First-principles data

* La$_3$In$_2$Ga$_3$O$_{12}$ (Ia$\bar{3}$d), at 600 kelvin: r2SCAN meta-GGA phonon frequency below which 50% of the heat is carried 44 cm⁻¹, phonon frequency below which 90% of the heat is carried 120 cm⁻¹
* LuGaTe$_3$ (Cmc2$_1$): r2SCAN+rVV10 formation energy -0.9 eV per atom
* Ruddlesden–Popper Ba$_3$Zr$_2$O$_7$, hole-type charge carriers: HSE06 with spin–orbit coupling Seebeck coefficient at 300 K and a carrier concentration of 1e+18 cm⁻³ 736 μV K⁻¹, Seebeck coefficient at 300 K and a carrier concentration of 1e+19 cm⁻³ 538 μV K⁻¹, Seebeck coefficient at 300 K and a carrier concentration of 1e+20 cm⁻³ 346 μV K⁻¹, Seebeck coefficient at 300 K and a carrier concentration of 1e+21 cm⁻³ 180 μV K⁻¹
* Li2PbMnCl6 (P-1), spins parallel: r2SCAN meta-GGA net magnetic moment μ 0.5 μB/atom
* IrNi (R$\bar{3}$m): RPA@r2SCAN formation energy 0.0 eV per atom
* ordered K0.5Rb1.5PtH2 (#115): r2SCAN+D3(BJ)-ATM low-frequency dielectric constant 6
* CdGaSbTe (R3m), start: r²SCAN: G0W0@r2SCAN minimum over k of E$_c$(k) − E$_v$(k) in r2SCAN-based G0W0 0.73 eV, E$_g$,dir − E$_g$ (G0W0 on r2SCAN) 0.00 eV
* Nd-Ni-Sn compound Nd3Ni2Sn7 (Cmmm), (001) surface, Nd2Sn3 termination above NdNi2Sn4 and, on the other side, NdNi2Sn4 termination above Nd2Sn3: r2SCAN meta-GGA averaged surface energy E$_{surf}$ 0.95 J/m^2, isotropic part of the mean tensile surface stress 1.7 N/m
* C$_{14}$H$_{18}$O$_7$ (P2$_1$): r2SCAN+rVV10 conduction-band effective mass along b 2.1 m₀, electron effective mass along a 13 m₀, m$_e$* (⊥ ab) 33 m₀
* Nb$_2$CuAl$_3$ (R$\bar{3}$m): MACE-MPA-0 (machine-learned potential) elastic modulus C$_{44}$ 85.29 GPa, isotropic Poisson ratio (VRH) 0.243, longitudinal sound velocity v$_l$ (polycrystalline) 6.675 km s⁻¹, isotropic aggregate V$_S$ 3.890 km s⁻¹, Debye temperature derived from elastic moduli 516.9 K
* Au(111)/GdAlO$_3$(110) stack: r2SCAN+rVV10 d$_{min}$ (film–substrate) 2.36 Å, interface dipole 1.13 eV
* arsenic trioxide (P31c), at p = 2.5 GPa: HISS calculated direct band gap 4.514 eV; vs observed: As2O3 (monoclinic, P21/c) at ambient pressure: band gap = 4.0 eV
* olivine-type magnesium thioaluminate, at 600 kelvin: r2SCAN meta-GGA wavenumber below which modes carry 50% of the heat in a polycrystal with 100 nm grains 84 cm⁻¹, wavenumber below which modes carry 90% of the heat in a polycrystal with 100 nm grains 226 cm⁻¹
* SrBeI$_4$ (Pnma): r2SCAN+rVV10 calculated energy band gap 3.9 eV
* wurtzite-derived beryllium silicon nitride, Fe atom occupying a Be lattice site: r2SCAN with HSE06 band edges full width at half maximum of the emission band at 300 K for electron capture at charge +1 0.59 eV
* HfZrGe$_2$As$_2$ (P4mm): r2SCAN meta-GGA formation energy -0.8 eV per atom